Calculations on Pt6CoMn [P4/mmm] with r²SCAN yield an electric field gradient V_zz at Mn of -0.04 ×10²¹ V/m², a quadrupole asymmetry parameter for manganese of 0.00, an electric field gradient V_zz at Co of -2.71 ×10²¹ V/m² and a quadrupole asymmetry parameter for cobalt of 0.00. Calculations on Mo2Ni6Ir [Fmmm] with r²SCAN yield an electric field gradient V_zz at Mo of 2.90 ×10²¹ V/m², a Mo quadrupolar coupling constant C_Q (absolute value) of 1.54 MHz and a highest pure quadrupole resonance frequency of molybdenum of 0.460 MHz. With r2SCAN+U, we obtain for Cu3ZnW4O16 [P1] an electric field gradient V_zz at Zn of 4.19 ×10²¹ V/m², a quadrupole asymmetry parameter for zinc of 0.49, a Zn quadrupolar coupling constant C_Q (absolute value) of 12.4 MHz and a highest pure quadrupole resonance frequency of zinc of 3.56 MHz. Calculations on LaZrSbO6 [P-31c] with r²SCAN yield an electric field gradient V_zz at O of 7.01 ×10²¹ V/m², a quadrupole asymmetry parameter for oxygen of 0.23, an O quadrupolar coupling constant C_Q (absolute value) of 4.34 MHz and a highest pure quadrupole resonance frequency of oxygen of 1.29 MHz. Calculations on Al2Sc6Ba7O19 [P63/mmc] with r²SCAN yield an electric field gradient V_zz at Al of 0.049 ×10²¹ V/m², a quadrupole asymmetry parameter for aluminum of 0.00, an Al quadrupolar coupling constant C_Q (absolute value) of 0.174 MHz and a highest pure quadrupole resonance frequency of aluminum of 0.052 MHz. With r²SCAN, we obtain for InNi2Ho2 [Cmmm] an electric field gradient V_zz at Ni of 5.56 ×10²¹ V/m², a quadrupole asymmetry parameter for nickel of 0.58, a Ni quadrupolar coupling constant C_Q (absolute value) of 21.8 MHz, a highest pure quadrupole resonance frequency of nickel of 11.5 MHz, an electric field gradient V_zz at In of -13.0 ×10²¹ V/m² and a quadrupole asymmetry parameter for indium of 0.24. Calculations on C12H12N2O2 [P21/c] with r2SCAN+rVV10 yield an electric field gradient V_zz at O of 16.2 ×10²¹ V/m², a quadrupole asymmetry parameter for oxygen of 0.90, an O quadrupolar coupling constant C_Q (absolute value) of 10.0 MHz, a highest pure quadrupole resonance frequency of oxygen of 2.69 MHz, an electric field gradient V_zz at N of -8.33 ×10²¹ V/m² and a quadrupole asymmetry parameter for nitrogen of 0.23. Calculations on AgMg3Ba2Ge4 [P-4m2] with r²SCAN yield an electric field gradient V_zz at Ba of -1.83 ×10²¹ V/m², a quadrupole asymmetry parameter for barium of 0.91, a Ba quadrupolar coupling constant C_Q (absolute value) of 10.4 MHz, a highest pure quadrupole resonance frequency of barium of 5.90 MHz, an electric field gradient V_zz at Ag of 1.88 ×10²¹ V/m² and a quadrupole asymmetry parameter for silver of 0.00.